First-principles data

## orthorhombic Na5AgBi2 [Pmmn]
r2SCAN+rVV10 results
computed energy gap: 0.0 eV